According to DFT (r2SCAN), AlIr2Ca2 [No. 71] has a unit-cell volume of 204.9 Å³, a number of atoms in the cell of 10 and a volume per atom of 20.49 Å³.
At the DFT (r2SCAN) level, Zn2NCl [No. 166] shows a conventional cell volume (hexagonal axes) of 161.3 Å³ and a number of atoms in the cell of 12.
At the MS-B86bl level, ScTe [No. 187] shows a volume of the unit cell of 51.18 Å³ and a number of formula units Z of 1.
According to OFR2, GaIr2Zr [No. 139] has a cell volume of 124.9 Å³ and a number of formula units Z of 2.
According to r2SCAN+rVV10, RhLi2H3 [No. 139] has a conventional cell volume of 91.92 Å³ and a number of atoms in the cell of 12.
At the r2SCAN+rVV10 level, Cs5IBr4 [I4/mmm] shows a cell volume V of 983.0 Å³, a number of formula units Z of 2 and a volume per atom of 49.15 Å³.
At the PET-OMat-S+D3(BJ) (machine-learned potential) level, Zr4I4BrCl3 [No. 1] shows a cell volume of 331.8 Å³ and a number of atoms in the cell of 12.
At the PET-MAD-S 1.6 (machine-learned potential) level, AlGa2As3 [No. 115] shows a cell volume (Z = 2) of 274.3 Å³ and a volume per atom of 22.86 Å³.
At the DFT (r2SCAN) level, La2NaSb3O11 [No. 201] shows a conventional cell volume (Z = 4) of 879.9 Å³.
At the MACE-MPA-0+D3(BJ) (machine-learned potential) level, scheelite HfGeO4 shows a unit cell volume (Z = 4) of 249.4 Å³ and a volume per atom of 10.39 Å³.
According to PET-OMat-S (machine-learned potential), SiO2 [No. 9] has a unit cell volume of 377.0 Å³ and a number of atoms in the cell of 24.
At the DFT-PBEsol level, Mn2BaNAs [No. 107] shows a unit cell volume (Z = 2) of 161.5 Å³ and a volume per atom of 16.15 Å³.
According to hybrid DFT (HSE06), Al3CoPt2 [No. 123] has a volume of the unit cell of 79.57 Å³ and a number of formula units Z of 1.
According to rev-vdW-DF2, SnNaP [No. 186] has a volume of the unit cell of 157.5 Å³, a number of formula units Z of 2 and a volume per atom of 26.25 Å³.
At the PBE+D3(BJ) level, SnSeS [No. 156] shows a conventional cell volume of 144.3 Å³ and a number of formula units Z of 2.
According to PET-OMAD-S (machine-learned potential), Ge3SiO8 [Immm] has a volume of the conventional unit cell (24 atoms) of 216.4 Å³ and a volume per atom of 9.017 Å³.
At the DFT-PBEsol level, Cu2NiIr [No. 99] shows a volume of the conventional unit cell of 47.58 Å³ and a number of atoms in the cell of 4.
At the r2SCAN+rVV10 level, Bi3SbTe3 [No. 160] shows a unit cell volume (hexagonal axes, 21 atoms) of 714.4 Å³.
At the DFT-PBEsol level, Mg2STe [No. 156] shows a volume of the conventional unit cell of 109.9 Å³ and a number of formula units Z of 1.
According to DFT (r2SCAN), TaCu2LiSe4 [No. 111] has a volume of the conventional unit cell (8 atoms) of 200.1 Å³.
At the vdW-DF-cx level, fluorite-type LuH2 [No. 225] shows a cell volume (12 atoms) of 122.7 Å³.
At the DFT (r2SCAN) level, Chevrel-phase Mo6LaS8 shows a cell volume (hexagonal axes) of 846.4 Å³, a number of formula units Z of 3 and a volume per atom of 18.81 Å³.
According to r2SCAN+U, VOsF8 [No. 12] has a volume of the conventional unit cell of 583.2 Å³, a number of atoms in the cell of 40 and a volume per atom of 14.58 Å³.
According to BEEF-vdW, RuCrTiTa [No. 99] has a cell volume V (Z = 1) of 59.64 Å³.